DFT results

## Ni₂BeSi (space group P2₁)
DFT (r2SCAN) results
magnetic moment: 0.00 μB per formula unit

## Mg₃MnO₄ (space group Pm-3m)
r2SCAN+U results
magnetic moment: 0.00 μB per formula unit

## yttrium gallium garnet (space group Ia-3d)
r2SCANh results
magnetic moment: 0.00 μB per formula unit

## Ni₂PtSi (space group P4/mbm)
DFT (r2SCAN) results
magnetic moment: 0.00 μB per formula unit

## Pt2PbSn (space group P-6m2)
DFT (r2SCAN) results
magnetic moment: 0.00 μB per formula unit

## thiospinel Ni₂CoS₄ (space group Fd-3m)
DFT (r2SCAN) results
magnetic moment: 0.73 μB per formula unit

## Mo₂IrO₆ (space group P-3m1)
PBEsol+U results
remark: not the ground state
magnetic moment: 3.97 μB per formula unit

## RbLiLu₂O₄ (space group Amm2)
r2SCANh results
magnetic moment: 0.00 μB per formula unit

## MoPt₂Zn (space group P4/mmm)
DFT (r2SCAN) results
magnetic moment: 0.00 μB per formula unit

## molybdenum monocarbide (space group P4₂mc)
DFT (r2SCAN) results
magnetic moment: 0.00 μB per formula unit

## NdCo₂Al (space group Pmma)
DFT (r2SCAN) results
remark: 4f moments left out; the magnetic order is undecided
magnetic moment: 3.58 μB per formula unit

## Co₅PtCu (space group I4mm)
hybrid DFT (HSE06) results
remark: another spin order may be lower
magnetic moment: 9.96 μB per formula unit

## PtGaSi (space group P4/nmm)
DFT (r2SCAN) results
magnetic moment: 0.00 μB per formula unit

## Ba₂Sc₂O₅ (space group Pbcm)
DFT (r2SCAN) results
magnetic moment: 0.00 μB per formula unit

## Sr₂BiRuO₆ (space group P2₁/c)
DFT (r2SCAN) results
magnetic moment: 0.00 μB per formula unit

## potassium manganese chloride (space group Pm-3m)
r2SCAN+U results
magnetic moment: 0.00 μB per formula unit

## full-Heusler Fe₂VSn
AM05 results
remark: in its own antiferromagnetic order
magnetic moment: 0.00 μB per formula unit

## Fe₄Co₄GaAl₄Si₃ (space group P-43m)
DFT (r2SCAN) results
magnetic moment: 0.00 μB per formula unit

## Sr2FeO3 (space group Immm)
MVS results
remark: other calculations of this phase find no net moment
magnetic moment: 4.00 μB per formula unit

## PbNi2O3 (space group Cmmm)
DFT (PBEsol) results
remark: another spin order may be lower
magnetic moment: 0.62 μB per formula unit

## Ta₄TeBr (space group P4mm)
r2SCAN+rVV10 results
magnetic moment: 0.00 μB per formula unit

## KSbS₂ (space group C2/c)
r2SCAN+rVV10 results
magnetic moment: 0.00 μB per formula unit

## MnGa2Se4 (space group I-42m)
DFT (r2SCAN) results
magnetic moment: 0.00 μB per formula unit

## Mn₂Au₂O₅ (space group C2/m)
r2SCAN+U results
remark: the magnetic order is undecided
magnetic moment: 6.17 μB per formula unit

## cubic hafnium(IV) nitride (space group I-43d)
hybrid DFT (HSE06) results
magnetic moment: 0.00 μB per formula unit

## Y₄ZnSn₃ (space group Pmm2)
DFT (r2SCAN) results
magnetic moment: 0.43 μB per formula unit

## K₃RuO₄F (space group I4/mcm)
DFT (r2SCAN) results
magnetic moment: 0.00 μB per formula unit

## Zr4CuSi (space group P4/mcc)
DFT (r2SCAN) results
magnetic moment: 0.65 μB per formula unit

## Cs₂HfP₂ (space group Ibam)
r2SCAN+rVV10 results
magnetic moment: 0.00 μB per formula unit

## AuAl (space group P2₁3)
DFT (PBE) results
magnetic moment: 0.00 μB per formula unit

## TiGaO3 (space group R3c)
DFT (PBE) results
remark: another spin order may be lower
magnetic moment: 0.97 μB per formula unit

## CuNi7 (space group Fm-3m)
AM05 results
magnetic moment: 3.88 μB per formula unit